{"compound": "Sr2Pd4ZnSn3", "space_group": "P-4m2", "method": "r2SCAN", "zz component of the Sr electric-field-gradient tensor in its principal axis system [×10²¹ V/m²]": -0.75, "asymmetry parameter of the electric field gradient at Sr": 0.32, "absolute value of eQV_zz/h at the strontium nucleus [MHz]": 5.54, "highest Sr NQR frequency [MHz]": 0.915, "zz component of the Zn electric-field-gradient tensor in its principal axis system [×10²¹ V/m²]": 3.76, "asymmetry parameter of the electric field gradient at Zn": 0.00}
{"compound": "BaMn2Bi2", "space_group": "I4/mmm", "method": "r²SCAN+rVV10", "pressure derivative of the band gap [meV/GPa]": -61.6, "computed dE_g/d ln V [eV]": 2.44, "computed hydrostatic deformation potential of the lowest direct gap (dE/d ln V) [eV]": 2.82, "d ln μ/d ln V of the magnetic moment μ": 0.22, "modulus of hydrostatic compression [GPa]": 39.6}
{"compound": "LaCoO3", "space_group": "Pnma", "system": "(001) surface, 8.1 Å film", "method": "HSE06", "surface ionization potential [eV]": 6.66}
{"compound": "cubic Ir3Ge7(110) on top of tetragonal InGaAs2(112) [zincblende (110)], fit 3", "method": "r²SCAN+rVV10 with HSE06 band edges", "remark": "this method failed a lab check: a barrier's change between two metals on one substrate", "n-SBH [eV]": 0.0425, "p-SBH [eV]": 0.517}